Computed values

InRh₂Si₂ (space group I4/mmm, #139) was studied in r2SCAN, where its average volume per atom equals 16 Å^3/atom.
Within HSE06 with spin–orbit coupling, n-type carriers in Al₂La₆GeS₁₄ (space group P3, #143) is found to have a (S²σ/τ)_max at T = 300 K of 10 ×10¹⁰ W/(m K² s), a (S²σ/τ)_max at T = 600 K of 18 ×10¹⁰ W/(m K² s) and a (S²σ/τ)_max at T = 900 K of 21 ×10¹⁰ W/(m K² s).